First-principles data

crystal & symmetry & theory & result \\
\hline
Zn$_{2}$Cu$_{4}$VSc & P4/mmm, no. 123 & r²SCAN & electrons per atom (filled shells, Sc 3d) 2.2; band centre from the Fermi level (filled shells, Sc 3d) -2.35 eV; electrons per atom (filled shells, V 3d) 4.2; band centre from the Fermi level (filled shells, V 3d) -1.87 eV; electrons per atom (filled shells, Cu 3d) 9.7; band centre from the Fermi level (filled shells, Cu 3d) -3.49 eV \\
NpLaK$_{2}$Te$_{4}$ & P2/m, no. 10 & r2SCAN+rVV10 & electrons per atom (filled shells, K 3p) 6.0; band centre from the valence band top (filled shells, K 3p) -14.22 eV; electrons per atom (filled shells, La 5d) 1.8; electrons per atom (filled shells, La 4f) 0.2; band centre from the valence band top (filled shells, La 4f) -1.56 eV; electrons per atom (filled shells, Np 6d) 1.9 \\
Sr2UN3 & Fddd & r²SCAN & electrons per atom (filled shells, U 6d) 1.9; band centre from the valence band top (filled shells, U 6d) -3.01 eV; electrons per atom (filled shells, U 5f) 2.7; band centre from the valence band top (filled shells, U 5f) -1.25 eV; electrons per atom (filled shells, N 2p) 4.2; band centre from the valence band top (filled shells, N 2p) -2.32 eV \\
Nb4Zn2C & Fd-3m & r²SCAN & electrons per atom (filled shells, Nb 4d) 4.4; band centre from the Fermi level (filled shells, Nb 4d) -2.32 eV; electrons per atom (filled shells, Zn 3d) 9.9; band centre from the Fermi level (filled shells, Zn 3d) -7.55 eV; electrons per atom (filled shells, C 2p) 3.3; band centre from the Fermi level (filled shells, C 2p) -3.89 eV \\
Sn$_{4}$In$_{2}$NiY$_{2}$ & Cmmm, no. 65 & r²SCAN & electrons per atom (filled shells, Y 4d) 2.2; band centre from the Fermi level (filled shells, Y 4d) -2.02 eV; electrons per atom (filled shells, Ni 3d) 8.9; band centre from the Fermi level (filled shells, Ni 3d) -1.83 eV; electrons per atom (filled shells, In 5s) 1.2; band centre from the Fermi level (filled shells, In 5s) -5.49 eV \\
AlCu$_{2}$Ba$_{2}$F$_{11}$ & P3$_{2}$, no. 145 & r2SCAN+U & electrons per atom (filled shells, F 2p) 5.7; band centre from the valence band top (filled shells, F 2p) -2.42 eV \\
C$_{11}$H$_{12}$OS$_{2}$ & P-1, no. 2 & r2SCAN+rVV10 & electrons per atom (filled shells, S 3p) 4.1; band centre from the valence band top (filled shells, S 3p) -2.19 eV \\
Au$_{9}$Ag$_{2}$Mn & P4/mmm, no. 123 & r²SCAN & electrons per atom (filled shells, Mn 3d) 5.4; band centre from the Fermi level (filled shells, Mn 3d) -3.74 eV; electrons per atom (filled shells, Ag 4d) 9.9; band centre from the Fermi level (filled shells, Ag 4d) -4.58 eV; electrons per atom (filled shells, Au 5d) 9.8; band centre from the Fermi level (filled shells, Au 5d) -4.49 eV \\